According to PBEsol+DMFT, Ti3NiS6 (R-3) has an electronic specific heat coefficient of 11.91 mJ/(mol K²). In the lab, Ni0.3333TiS2 (alloy) shows a Sommerfeld coefficient of 10 mJ/(mol K²).
At the r2SCAN+U level, thallium jarosite (TlFe$_3$(SO$_4$)$_2$(OH)$_6$) shows a 50 K vibrational entropy of 39 J/(mol K), a 100 K vibrational entropy of 117 J/(mol K), a 200 K vibrational entropy of 278 J/(mol K), a 298 K vibrational entropy of 416 J/(mol K), a 600 K vibrational entropy of 741 J/(mol K) and a 1000 K vibrational entropy of 1022 J/(mol K).
At the r²SCAN level, Y$_6$Cu$_2$Ga (Immm) shows a ΔE$_{hull}$ of 27 meV per atom, a crystal binding energy relative to isolated atoms of 4.19 eV per atom, a N(E$_F$) of 0.75 per eV per atom, an unenhanced Sommerfeld coefficient γ of 15.84 mJ/(mol K²) and a ρ of 5.23 g cm⁻³.
At the r²SCAN level, Mg4VPt15 (P4/mmm) shows a ΔE$_{hull}$ of 1 meV per atom, a crystal binding energy relative to isolated atoms of 5.46 eV per atom, a N(E$_F$) of 0.84 per eV per atom, an unenhanced Sommerfeld coefficient γ of 39.8 mJ/(mol K²), a ρ of 16.97 g cm⁻³ and an E$_{form}$ (SOC) of -0.594 eV per atom.
At the r²SCAN level, V4Co2N (Fd-3m) shows a ΔE$_{hull}$ of 3 meV per atom, a crystal binding energy relative to isolated atoms of 5.26 eV per atom, a N(E$_F$) of 0.70 per eV per atom, an unenhanced Sommerfeld coefficient γ of 11.62 mJ/(mol K²) and a ρ of 7.13 g cm⁻³.
At the r²SCAN level, Ni5Ru (Cmmm) shows a ΔE$_{hull}$ of 63 meV per atom, a crystal binding energy relative to isolated atoms of 4.86 eV per atom, a N(E$_F$) of 0.83 per eV per atom, an unenhanced Sommerfeld coefficient γ of 11.70 mJ/(mol K²) and a ρ of 9.71 g cm⁻³.
According to r2SCAN+rVV10, Mg$_2$TeSe (R3m) has a constant-volume heat capacity at 50 K of 32.8 J/(mol K), a constant-volume heat capacity at 100 K of 60.4 J/(mol K), a constant-volume heat capacity at 200 K of 85.2 J/(mol K), a constant-volume heat capacity at 298 K of 92.8 J/(mol K), a constant-volume heat capacity at 600 K of 98.0 J/(mol K) and a constant-volume heat capacity at 1000 K of 99.2 J/(mol K).
According to PBEsol, harmonic, Y$_3$Ni$_4$Zn$_2$ (Amm2) (element: Zn) has an upper bound over lower bound of the lowest phononic bandgap from DFT-PBEsol (taken as 1 without a gap) of 1.13, a PBEsol zero-point energy of 25.8 meV per atom, a S$_{vib}$ (298 K, PBEsol) of 333.0 J/(mol K), a PBEsol zinc phonon band center of 142 cm^-1, a zinc mean force constant ⟨F⟩ calculated with PBEsol of 84 N/m and a Zn RMS thermal displacement per Cartesian direction at 0 K from PBEsol of 0.0453 angstrom.